Calculated properties

Compound & Space group & Theory & Remark & Total magnetic moment per atom [μB/atom] \\
\hline
Cd$_2$GeS$_4$ & #82 & r2SCAN & - & 0.00 \\
Li$_2$Ni$_3$RuO$_8$ & #2 & r²SCAN+U & - & 0.00 \\
K$_5$AuSn$_4$ & #82 & r2SCAN & - & 0.00 \\
MnC6I2 & P-3m1 & r²SCAN+rVV10 & the magnetic order is undecided & 0.56 \\
BaBrO$_2$(ClO$_2$) & #8 & r2SCAN & - & 0.00 \\
RbPH2S4 & Fdd2 & r²SCAN+rVV10 & - & 0.00 \\
CuInHfS$_3$ & #63 & PBE & - & 0.00 \\
HfNI & Pmmn & r²SCAN+D4 & - & 0.00 \\
Ac$_3$I & #187 & r2SCAN & - & 0.00 \\
RbIrP & #129 & vdW-DF3-opt2 & - & 0.00 \\
NaTbHf2O6 & Imm2 & r2SCAN & 4f moments left out & 0.00 \\
RbNaNb$_2$O$_6$ & #99 & r2SCAN & - & 0.00 \\
Lu2C3Cl2 & P-3m1 & r²SCAN+D4 & - & 0.00 \\
K2TlInS4 & I-42m & r2SCAN & - & 0.00 \\
Pb2GaNbO6 & R3m & r2SCAN & - & 0.00 \\
Gd$_3$Mg & #139 & PBE & - & 0.00 \\
Li$_2$Hg$_2$Te$_3$ & #119 & r²SCAN+rVV10 & - & 0.00 \\
Li$_2$Mg$_3$C$_9$Cl$_8$ & #164 & r²SCAN+rVV10 & - & 0.00 \\
CsYHg$_4$ & #191 & r2SCAN & - & 0.00 \\
TlCuPdPtO$_4$ & #12 & HSE06+D3 & - & 0.00 \\
AgMgVO$_4$ & #148 & r2SCAN & - & 0.00 \\
MgGeI4 & P21/m & r²SCAN+rVV10 & - & 0.00 \\
cesium hexafluorozirconate (Cs$_2$ZrF$_6$) & #164 & PBE & - & 0.00 \\
LiTbMnN$_2$ & #156 & r2SCAN & 4f moments left out & 0.00 \\